DFT results

[r2SCAN+rVV10 with HSE06 band edges] orthorhombic HfS3 (space group #63), H_i center (remark: further charges may be stable): zero-phonon line for hole capture in charge state 0 = 0.97 eV, classical activation energy for non-radiative capture of a hole by the defect with charge 0 = 0.00 eV
[r2SCAN with HSE06 band edges] orthorhombic Ca2Si (space group Pnma), interstitial Si: zero-phonon line for hole capture in charge state 0 = 0.41 eV, lattice relaxation energy for hole capture by the 0 charge state = 0.12 eV, PL band maximum ħω_max for radiative capture of a VBM hole in charge state 0 = 0.29 eV, 300 K emission peak width (FWHM) for capture of a VBM hole by the 0 charge state = 0.18 eV